{"formula": "orthorhombic Sc3HfAs4", "sg": "Cmmm", "xc": "r²SCAN", "colour CIELAB (L*)": 69, "colour CIELAB (a*)": -2, "colour CIELAB (b*)": -2, "colour CIELAB (C*)": 3}
{"formula": "monoclinic Ca3Pt3Ga8", "sg": "C2/m", "xc": "r²SCAN", "colour CIELAB (L*)": 82, "colour CIELAB (a*)": -2, "colour CIELAB (b*)": 4, "colour CIELAB (C*)": 5}
{"formula": "monoclinic Ca2Pd3Sb2", "sg": "C2/m", "xc": "r²SCAN", "colour CIELAB (L*)": 72, "colour CIELAB (a*)": 3, "colour CIELAB (b*)": 3, "colour CIELAB (C*)": 4}
{"formula": "tetragonal YFe2Co2", "sg": "I4/mmm", "xc": "r²SCAN", "colour CIELAB (L*)": 80, "colour CIELAB (a*)": -2, "colour CIELAB (b*)": 5, "colour CIELAB (C*)": 5}
{"formula": "hexagonal Hf6SiBi2", "sg": "P-62m", "xc": "r²SCAN", "colour CIELAB (L*)": 81, "colour CIELAB (a*)": -7, "colour CIELAB (b*)": 12, "colour CIELAB (C*)": 13}
{"formula": "trigonal TiTa4Nb", "sg": "P-3m1", "xc": "r²SCAN", "colour CIELAB (L*)": 71, "colour CIELAB (a*)": 12, "colour CIELAB (b*)": -2, "colour CIELAB (C*)": 12}
{"formula": "tetragonal Y2ZnIn", "sg": "P4/mmm", "xc": "r²SCAN", "colour CIELAB (L*)": 79, "colour CIELAB (a*)": 2, "colour CIELAB (b*)": -1, "colour CIELAB (C*)": 2}
{"formula": "hexagonal GaBi2", "sg": "P6/mmm", "xc": "r2SCAN+rVV10", "colour CIELAB (L*)": 86, "colour CIELAB (a*)": 8, "colour CIELAB (b*)": 1, "colour CIELAB (C*)": 8}
{"formula": "hexagonal LaCo4Cu", "sg": "P-6m2", "xc": "r²SCAN", "colour CIELAB (L*)": 81, "colour CIELAB (a*)": -1, "colour CIELAB (b*)": 5, "colour CIELAB (C*)": 5}
{"formula": "KThCu2P2", "sg": "P-3m1", "xc": "r²SCAN", "colour CIELAB (L*)": 64, "colour CIELAB (a*)": 3, "colour CIELAB (b*)": 0.00, "colour CIELAB (C*)": 3}
{"formula": "Mn2CoZnN", "sg": "P4/mmm", "xc": "r²SCAN", "colour CIELAB (L*)": 73, "colour CIELAB (a*)": 1, "colour CIELAB (b*)": 6, "colour CIELAB (C*)": 6}
{"formula": "hexagonal Sc3Pd2Al3", "sg": "P-62m", "xc": "r²SCAN", "colour CIELAB (L*)": 80, "colour CIELAB (a*)": 0.00, "colour CIELAB (b*)": 4, "colour CIELAB (C*)": 4}
{"formula": "Sr2Ir4GaSi3", "sg": "P-4m2", "xc": "r²SCAN", "colour CIELAB (L*)": 77, "colour CIELAB (a*)": 4, "colour CIELAB (b*)": 1, "colour CIELAB (C*)": 5}
{"formula": "CaMn7O12", "sg": "Im-3", "xc": "r2SCAN+U", "colour CIELAB (L*)": 44, "colour CIELAB (a*)": -1, "colour CIELAB (b*)": -2, "colour CIELAB (C*)": 2}
{"formula": "orthorhombic Pt3Cu4", "sg": "Imm2", "xc": "r²SCAN", "colour CIELAB (L*)": 84, "colour CIELAB (a*)": 1, "colour CIELAB (b*)": 5, "colour CIELAB (C*)": 5}
{"formula": "cubic NbPtCuZn", "sg": "F-43m", "xc": "r²SCAN", "colour CIELAB (L*)": 79, "colour CIELAB (a*)": -2, "colour CIELAB (b*)": 8, "colour CIELAB (C*)": 9}